According to r²SCAN+rVV10, Ba4Ir2CuZn intermetallic (P-6m2) has a unscreened plasma energy of free electrons of 2.14 eV, a least unscreened plasma energy over polarisations of 2.03 eV, a sunlight absorbed by an opaque piece of 52 %, a daylight through a 10 nm film of 35 % and a width of hyperbolic range of 0.00 eV.

According to r²SCAN, barium bismuth oxide (Ba4BiO6) (R-3c) has a log moment slope with log volume of 0.10 and a hydrostatic bulk modulus of 75.9 GPa.

At the r²SCAN level, magnesium silicide (MgSi) (P2_1/m) shows an elastic constant (C44) of 28.3 GPa, an elastic constant (C55) of 35.1 GPa, an elastic constant (C66) of 35.5 GPa, an elastic constant (C15) of 2.6 GPa, an elastic constant (C25) of 3.7 GPa and an elastic constant (C35) of 3.9 GPa.

According to r²SCAN, Zr3CBi (Cmmm) has an interband ε2 (0.5 eV) of 52, an interband ε2 (0.75 eV) of 31, an interband ε2 (1 eV) of 26, an interband ε2 (1.25 eV) of 24, an interband ε2 (1.5 eV) of 22 and an interband ε2 (2 eV) of 16.

At the r²SCAN+U+rVV10 level, sodium iron chloride (Na2Fe2Cl7) (P2_1) shows an other spins edge below the valence band top of 0.86 eV and an other spins edge above the conduction band bottom of 2.01 eV.

At the r²SCAN+SOC level, holes in BaZnOS (Cmcm) shows a Seebeck coefficient at 900 K (doping 1e+18 per cm³) of 654 μV/K, a Seebeck coefficient at 900 K (doping 1e+19 per cm³) of 456 μV/K, a Seebeck coefficient at 900 K (doping 1e+20 per cm³) of 264 μV/K and a Seebeck coefficient at 900 K (doping 1e+21 per cm³) of 116 μV/K.

At the GW (G0W0@r²SCAN) level, strontium tungsten oxide (Sr3W2O9) (C2/c) shows a theoretical least direct gap of 4.78 eV, a quasiparticle weight at valence top of 0.75, a quasiparticle weight at conduction bottom of 0.80, a theoretical band gap with spin-orbit coupling of 4.70 eV and a theoretical least direct gap with spin-orbit coupling of 4.70 eV.

At the r²SCAN with HSE06 band edges level, Al on the Ga site in silver gallium aluminum sulfide (Ag2GaAlS4) (I-4) (in the growth that favours it most) shows a formation energy with Fermi level in mid gap of -0.03 eV.

According to r²SCAN, hafnium zirconium gold carbide (HfZrAuC) (R3m) has a mean Bader charge (Hf) of 1.83 e, a mean Bader charge (Zr) of 1.61 e, a mean Bader charge (Au) of -1.25 e and a mean Bader charge (C) of -2.20 e.

At the r²SCAN level, ordered Ga0.25Al0.75N (I-42m) shows a formation energy of -1.37 eV/atom.

At the r²SCAN level, Ir2GeAs (Pmc21) shows a colour CIELAB (L*) of 74, a colour CIELAB (a*) of 1, a colour CIELAB (b*) of -1 and a colour CIELAB (C*) of 2.

At the r²SCAN+rVV10 and r²SCAN level, rubidium lead chloride (Rb3PbCl5) (Pnma) shows an electron Frohlich coupling of 9.28 and a mean longitudinal polar phonon of 21 meV.

At the r²SCAN level, nickel zinc sulfide (Ni5ZnS) (P4/mmm) shows a unscreened plasma energy of free electrons of 2.54 eV, a least unscreened plasma energy over polarisations of 2.34 eV, a lowest plasmon of 16.73 eV, a plasmonic quality −ε1/ε2 at 633 nm of 0.45, a sunlight absorbed by an opaque piece of 34 % and a daylight through a 10 nm film of 22 %.

At the r²SCAN+U level, strontium yttrium chromium oxide (Sr3YCr2O8) (P1) shows a formation energy of -2.98 eV/atom.

At the r²SCAN level, BaAl2Sn2 intermetallic (P4/nmm) shows a volume of 27.6 Å³/atom.

At the r²SCAN+rVV10 shifted to the HSE06 gap level, Zr3TeCl7 (P3m1) shows a refractive index at long wavelengths of 2.32, an electronic permittivity of 5.38, a refractive index at 589 nm of 2.46, a birefringence at long wavelengths of 0.324, a birefringence at 589 nm of 0.278 and an onset of direct absorption at 1 per μm of 1.29 eV.